First-principles data

* Cu1 Dy3 Ge1 Se7 (P6_3), substitutional Ni impurity at the Cu site (Ni_Cu), at the chemical potential limit most favorable to the defect: r2SCAN with HSE06 band edges defect formation energy at mid-gap 0.93 eV
* ZnMoTeO6 (P21212), F on O's site, site 4c at 0.22 0.67 0.11, in the growth that favours it most: r2SCAN+rVV10 with HSE06 band edges defect formation energy at mid-gap 0.21 eV
* Bi1 Cu1 O8 W2 (P-1), missing Bi atom (v_Bi), at the chemical potential limit most favorable to the defect: r2SCAN with HSE06 band edges (remark: further charges may be stable) defect formation energy at mid-gap -0.42 eV
* Al1 Sb1 Te1 Zn1 (R3m), substitutional In impurity at the Zn site (In_Zn), at the chemical potential limit most favorable to the defect: r2SCAN+rVV10 with HSE06 band edges defect formation energy at mid-gap 0.57 eV
* Ga2 O7 Si2 (P2_1/c), missing Ga atom (v_Ga), at the chemical potential limit most favorable to the defect: r2SCAN with HSE06 band edges defect formation energy at mid-gap 4.37 eV
* Ba1 Cu6 Ge2 S8 (Pbcm), substitutional F impurity at the S site (F_S), defect at 4d (0.42, 0.77, 0.25), synthesis conditions under which it forms most readily: r2SCAN with HSE06 band edges defect formation energy at mid-gap 1.44 eV
* 3R-CuInO2, missing O atom (v_O), at the chemical potential limit most favorable to the defect: r2SCAN with HSE06 band edges (remark: further charges may be stable) defect formation energy at mid-gap 2.62 eV
* S2 Ti1 (R-3m), substitutional O impurity at the S site (O_S), at the chemical potential limit most favorable to the defect: r2SCAN+rVV10 with HSE06 band edges defect formation energy at mid-gap 0.46 eV
* Ba1 Cu1 P3 Si2 (P2_1/m), missing Si atom (v_Si), at the chemical potential limit most favorable to the defect: r2SCAN with HSE06 band edges (remark: further charges may be stable) defect formation energy at mid-gap 1.89 eV
* AgZnGaS3 (silver zinc gallium sulfide) (Cm, #8), substitutional Sm on the Ag site, Δμ at the growth limit of lowest defect ΔH_f: r2SCAN with HSE06 band edges (remark: further charges may be stable) defect formation energy at mid-gap 2.40 eV
* ordered Ba0.5Sr0.5TiO3 (I4mm), missing Ti atom (v_Ti), at the chemical potential limit most favorable to the defect: r2SCAN with HSE06 band edges (remark: By its imaginary polar vibration the perfect crystal would distort at 0 K, and these numbers are for the undistorted form) defect formation energy at mid-gap 2.49 eV
* ordered In0.25Al0.75N (Cm), N-on-Al antisite (N_Al), Wyckoff 2a, (x, y, z) = (0.5, 0, 0.5), μi fixed by the compound's decomposition products: r2SCAN with HSE06 band edges (remark: further charges may be stable) defect formation energy at mid-gap 6.38 eV